Compound	Space group	Theory	Result
CaV2O(PO4)2	Pnma, #62	r²SCAN+U	volume of the conventional unit cell 672.6 Å³; number of atoms in the cell 56
KSbF6	Fm-3m	DFT (r2SCAN)	unit-cell volume (32 atoms) 733.3 Å³
Cu3PSSe3	Cm, #8	PBE0	cell volume 318.7 Å³; number of formula units Z 2; volume per atom 19.92 Å³
NbCo2B2	I4/mmm, #139	DFT-PBEsol	unit cell volume 94.46 Å³; number of atoms in the cell 10
Ir2Sb	Fm-3m, #225	DFT-PBE	conventional cell volume 223.6 Å³; number of atoms in the cell 12; volume per atom 18.63 Å³
Cs2ScI5	P4/mmm, #123	DFT (r2SCAN)	volume of the unit cell 406.9 Å³; number of atoms in the cell 8
RbZr2F9	P-3m1, #164	DFT-PBE	conventional cell volume (Z = 1) 279.0 Å³; volume per atom 23.25 Å³
FeNi2Pd2Cu3	P4mm, #99	DFT-PBEsol	volume of the conventional unit cell (Z = 1) 95.91 Å³
Cs2CdCl3F	I4mm, #107	SevenNet-l3i5 (machine-learned potential)	unit-cell volume (Z = 2) 464.8 Å³
InAl2GaP3As	Pm, #6	GFN1-xTB (tight binding)	unit-cell volume 182.1 Å³; number of formula units Z 1
Cs5AuO2Se	P4/mmm	SevenNet-0 (machine-learned potential)	unit-cell volume 350.1 Å³; number of atoms in the cell 9; volume per atom 38.89 Å³
Cs2K2OAt2	I4/mmm, #139	hybrid DFT (HSE06)	volume of the unit cell (Z = 2) 604.1 Å³; volume per atom 43.15 Å³
BaCuGe2	Cmcm, #63	DFT-PBEsol	cell volume (16 atoms) 350.6 Å³; volume per atom 21.91 Å³
TiAgCu2	Fm-3m, #225	PET-OMat-S (machine-learned potential)	unit cell volume 229.5 Å³; number of formula units Z 4
TaAg	Cmme, #67	MACE-MPA-0 (machine-learned potential)	conventional cell volume (8 atoms) 144.8 Å³; volume per atom 18.10 Å³
TiO2	P6222	DFT-PBE	unit cell volume (Z = 3) 182.0 Å³
Mo2CrB6P12	P-62m, #189	hybrid DFT (HSE06)	volume of the unit cell (Z = 1) 275.1 Å³
ScHf3Zr2	P6mm, #183	DFT (r2SCAN)	unit-cell volume (Z = 1) 134.5 Å³; volume per atom 22.41 Å³
Hf2Sb2N	P-3m1, #164	revTPSS	unit cell volume (5 atoms) 98.85 Å³; volume per atom 19.77 Å³
Ba2SiSe2S2	P21/m, #11	r²SCAN+rVV10	unit cell volume 397.3 Å³; number of atoms in the cell 14
NiAs-type NbS	P63/mmc	DFT-PBEsol	unit cell volume 60.39 Å³; number of formula units Z 2
CdZn2V6O12	I41/a, #88	r²SCAN+U	volume of the conventional unit cell 925.7 Å³; number of formula units Z 4
ZrReSi	Pnma, #62	DFT (r2SCAN)	unit cell volume 197.4 Å³; number of formula units Z 4; volume per atom 16.45 Å³
zirconium tetrabromide (ZrBr4)	P2/c, #13	PBE+D3(BJ)	unit cell volume (Z = 2) 323.2 Å³